rhombohedral RbZnP3O9 (R32) by r2SCAN (on a learned potential's structures, which DFT didn't relax again where its forces were small, with any size correction from that potential's own relaxations) => H interstitial migration barrier 0.80 eV